| compound | space group | method | result |
|---|---|---|---|
| Cu3SnF8 | C222 | DFT (r2SCAN) | spontaneous magnetization 0.068 T; spin polarisation P(E_F) -100 % |
| Rb2IrCl4F2 | C2/m | r²SCAN+rVV10 | spontaneous magnetization 0.054 T |